Crystal; Symmetry; Method; Result
ZrCu; P4/nmm, #129; MACE-MPA-0 (machine-learned potential); volume of the conventional unit cell (Z = 2) 70.24 Å³
Rb2AgFe3F12; C2/m; PBE+U; "volume of the conventional unit cell (Z = 2) 602.6 Å³; volume per atom 16.74 Å³"
ZrW2O8; P213; r²SCAN+rVV10; "volume of the conventional unit cell 774.8 Å³; number of atoms in the cell 44"
In2GaAsPSb; Cm, #8; r2SCAN; "volume of the conventional unit cell 330.2 Å³; number of formula units Z 2"
AuMoO2F4; P-1, #2; r2SCAN; "volume of the conventional unit cell (Z = 2) 236.3 Å³; volume per atom 14.77 Å³"
Ba2InO3Cl; P4/nmm, #129; r²SCAN+rVV10; volume of the conventional unit cell (14 atoms) 266.3 Å³
Li2MgZrO4; I-4m2, #119; r2SCAN; "volume of the conventional unit cell 158.6 Å³; number of atoms in the cell 16; volume per atom 9.910 Å³"
VPtS2Te2; P2/m, #10; rev-vdW-DF2; volume of the conventional unit cell (6 atoms) 133.9 Å³